{"compound": "Mg₂Zn₄Se₄STe", "space_group": "P1, triclinic", "method": "HSE06", "unit cell volume [Å³]": 294.9, "number of atoms in the cell": 12, "volume per atom [Å³]": 24.58}
{"compound": "LaHgO₂F", "space_group": "Pnma, orthorhombic", "method": "r2SCAN", "unit cell volume [Å³]": 370.4, "number of formula units Z": 4, "volume per atom [Å³]": 18.52}
{"compound": "Ca₂Ag₃Au", "space_group": "R3̄m, rhombohedral", "method": "PBEsol", "volume of the conventional unit cell (hexagonal axes) [Å³]": 378.8, "number of formula units Z": 3}
{"compound": "Be₃SiO", "space_group": "C2/c, monoclinic", "method": "r²SCAN+rVV10", "cell volume (60 atoms) [Å³]": 689.4}
{"compound": "BaLa4Y5", "space_group": "P-6m2", "method": "PBE", "cell volume V [Å³]": 360.4, "number of formula units Z": 1}
{"compound": "Rb₂TiF₆", "space_group": "P3̄m1, trigonal", "method": "r2SCAN", "cell volume V [Å³]": 144.0, "number of atoms in the cell": 9, "volume per atom [Å³]": 16.00}
{"compound": "KBiF₆", "space_group": "P4₂/mcm, tetragonal", "method": "PBEsol", "volume of the unit cell (Z = 2) [Å³]": 285.4}
{"compound": "Ga2STe2", "space_group": "Cm", "method": "PET-OMat-S (machine-learned potential)", "conventional cell volume (10 atoms) [Å³]": 301.3}
{"compound": "ReRh", "space_group": "Pmma, orthorhombic", "method": "PBEsol", "unit cell volume (Z = 2) [Å³]": 55.44, "volume per atom [Å³]": 13.86}
{"compound": "Ca₃MnO₄", "space_group": "Pm3̄m, cubic", "method": "MACE-MPA-0 (machine-learned potential)", "unit-cell volume (Z = 1) [Å³]": 108.0}
{"compound": "MnCO₃", "space_group": "P2/c, monoclinic", "method": "HSE06", "remark": "not the ground state", "cell volume V (Z = 2) [Å³]": 107.9, "volume per atom [Å³]": 10.79}
{"compound": "Pb₂HfZrO₆", "space_group": "P4/mmm, tetragonal", "method": "PBEsol", "volume of the conventional unit cell [Å³]": 140.4, "number of formula units Z": 1, "volume per atom [Å³]": 14.04}